Computed values

Q: What does HSE06 give for Ti₃Pd₅ (P4/mmm, No. 123) ((110) biaxial strain, ε = +0.8%)?
A: The mean atomic volume is 15.4 A^3/atom.

Q: What does r²SCAN+rVV10 give for Li₂HgBi (I4/mmm, No. 139)?
A: The mean atomic volume is 20.4 A^3/atom.

Task: estimate the r²SCAN result for Ba₆NaCd₂In₃ (Immm, No. 71).
Answer: mean atomic volume 39.4 A^3/atom

Q: What does r²SCAN give for SrSnSSe (P4/mmm, No. 123)?
A: The mean atomic volume is 27.8 A^3/atom.